Calculated properties

| formula | symmetry | system | method | remark | result |
|---|---|---|---|---|---|
| Tl3BeCl5 | I4/mcm | - | r2SCAN+rVV10 | - | energy above hull (E_hull) 0.0 meV per atom; E_coh per atom 3.37 eV per atom; volumetric mass density 5.65 g/cm^3; formation enthalpy with spin-orbit coupling -1.360 eV per atom |
| YSF (0001) on BaO2H2 (001) | - | - | r2SCAN+rVV10 with HSE06 band edges | - | Ev(YSF) - Ev(BaO2H2) 0.69 eV; Ec(YSF) - Ec(BaO2H2) -2.25 eV |
| YBiO2Te | P21/m, monoclinic | - | MACE-MPA-0 (machine-learned potential) | - | E_f -2.03 eV per atom |
| C7H17NO2Si | P21 | - | r2SCAN+rVV10 | - | E_f -0.35 eV per atom |
| AgScSe2 | P-3m1, trigonal | holes | r2SCAN with spin–orbit coupling | The undoped crystal's own electrons and holes change the coefficient by 10 μV/K or more up to 10¹⁸ per cm³ at 900 K, and the second set's often at heavier doping and lower temperature too. Those values hang on the gap, and on giving electrons and holes the same relaxation time. r2SCAN usually makes a gap too narrow. HSE06 gives these bands a gap of 1.38 eV | highest power factor normalised by the relaxation time at 300 K 30 ×10¹⁰ W/(m K² s); highest power factor normalised by the relaxation time at 600 K 74 ×10¹⁰ W/(m K² s); highest power factor normalised by the relaxation time at 900 K 120 ×10¹⁰ W/(m K² s) |
| Zr4Ag3 | I4/mmm, tetragonal | - | r2SCAN meta-GGA | - | L* value 80; a* coordinate in CIELAB color space 0.00; CIELAB yellow-blue coordinate b* -3; CIELAB chroma C* 3 |
| ZnGa2TeS3 | P1 | - | HSE06 hybrid DFT | - | calculated min. direct gap 2.66 eV; calculated Eg^SOC 2.59 eV; calculated direct band gap with SOC 2.59 eV |
| Ni5Ir3 | P4/mmm | - | r2SCAN meta-GGA | - | unscreened Drude plasma frequency ħω_p 6.13 eV; minimum unscreened ħω_p over polarizations 5.35 eV; lowest plasmon energy 21.81 eV; LSPR quality factor −ε′/ε″ (λ = 633 nm) 0.70; solar absorptance at zero transmittance 24 %; fraction of daylight transmitted by a 10-nm-thick film 14 % |
| TlAgPdF6 | P42nm, tetragonal | - | r2SCAN meta-GGA | - | number of 4d electrons per palladium atom in filled states 7.6; centroid of the occupied Pd 4d PDOS (E_VBM = 0) -4.11 eV; number of 2p electrons per fluorine atom in filled states 5.6; centroid of the occupied F 2p PDOS (E_VBM = 0) -3.93 eV |
| amorphous silicon aluminum oxynitride (Al/(Si+Al) = 0.09, N/(N+O) = 0.73) | - | - | r2SCAN+rVV10 | a learned potential made the glass | average Born dynamical charge of aluminum 2.80 e; average Born dynamical charge of nitrogen -2.34 e; average Born dynamical charge of oxygen -2.00 e; average Born dynamical charge of silicon 3.26 e |
| Cu3PO4 | P-3m1 | - | r2SCAN meta-GGA | - | energy above hull (E_hull) 98 meV per atom; E_coh per atom 4.56 eV per atom; volumetric mass density 5.22 g/cm^3 |
| Sn3As2SeS5 | P1 | -0.5% biaxial strain in the (010) plane | DFT (PBEsol) | - | lowest Γ-point phonon frequency excluding acoustic modes (imaginary reported as negative) 37.43 1/cm |